First-principles data

hexagonal NbSnS₂Se₂ (P6̄m2)
functional: BEEF-vdW
volume of the unit cell: 141.3 Å³
number of formula units Z: 1

hexagonal LaScO₃ (lanthanum scandate) (P6̄m2)
functional: PET-MAD-S 1.6 (machine-learned potential)
unit cell volume (5 atoms): 92.77 Å³

orthorhombic Sr₃Au₆Zn₃Al₂Ga (F222)
functional: GGA-PBEsol
conventional cell volume: 1260 Å³
number of atoms in the cell: 60
volume per atom: 21.00 Å³

tetragonal YInAlN₃ (I4mm)
functional: PET-OMAD-S (machine-learned potential)
conventional cell volume (12 atoms): 143.9 Å³

tetragonal hafnium oxide
functional: GGA-PBE
volume of the unit cell: 68.02 Å³
number of atoms in the cell: 6

trigonal CaMgRh₂Ge₂ (P3̄m1)
functional: r2SCAN+SOC
volume of the unit cell (6 atoms): 109.3 Å³

tetragonal TbScNi₂Sb₂ (P4̄m2)
functional: r²SCAN
unit-cell volume (Z = 1): 120.0 Å³

trigonal Pb₂SnSTe₂ (P3m1)
functional: DFT-LDA
volume of the unit cell (6 atoms): 173.0 Å³

orthorhombic FeB₄O₇ (Fdd2)
functional: r2SCAN+U
unit cell volume: 743.0 Å³
number of formula units Z: 8
volume per atom: 7.740 Å³

triclinic IBr₂ (P1̄)
functional: r2SCAN+rVV10
conventional cell volume: 438.0 Å³
number of formula units Z: 4

orthorhombic SmMn₄Ge₂ (Pnnm)
functional: GGA-PBE
cell volume V (14 atoms): 216.7 Å³
volume per atom: 15.48 Å³

Sc2TiPd3 (Cmmm)
functional: MACE-MPA-0 (machine-learned potential)
unit cell volume (12 atoms): 210.6 Å³
volume per atom: 17.55 Å³

tetragonal TiAg (P4/mmm)
functional: HSE
volume of the unit cell: 33.92 Å³
number of atoms in the cell: 2

orthorhombic ZnCrTiSe₃S (Cmcm)
functional: r2SCAN+rVV10
volume of the unit cell (Z = 16): 2262 Å³

monoclinic HfTi₃O₅ (P2₁)
functional: r2SCAN+U
volume of the unit cell (Z = 8): 817.9 Å³
volume per atom: 11.36 Å³

wurtzite cadmium selenide (P6₃mc)
functional: PET-OMat-S (machine-learned potential)
volume of the unit cell (4 atoms): 119.6 Å³
volume per atom: 29.90 Å³

In4S3Se3 (R32)
functional: GGA-PBE
unit cell volume (hexagonal axes): 744.6 Å³
number of formula units Z: 3

Ba4PdCu (P2/m)
functional: r2SCAN+rVV10
volume of the unit cell: 269.8 Å³
number of formula units Z: 1

cubic ZrV₃N₄ (Pm3̄m)
functional: GGA-PBEsol
cell volume V (Z = 1): 75.54 Å³
volume per atom: 9.443 Å³

rhombohedral CdZnAsH (R3̄m)
functional: r²SCAN
volume of the conventional unit cell (hexagonal axes, Z = 6): 398.8 Å³

tetragonal YPd₂P₂ (P4/nmm)
functional: PET-OMat-S (machine-learned potential)
unit cell volume (Z = 2): 171.8 Å³
volume per atom: 17.18 Å³

orthorhombic RbBiHgTe₃ (Cmcm)
functional: r2SCAN+rVV10
unit cell volume: 848.2 Å³
number of atoms in the cell: 24

orthorhombic W₂Ag (Fmmm)
functional: r²SCAN
volume of the unit cell (Z = 4): 196.4 Å³
volume per atom: 16.37 Å³

monoclinic Rb₃PaGe₂Te₆ (C2/m)
functional: r2SCAN+rVV10
unit-cell volume (24 atoms): 856.1 Å³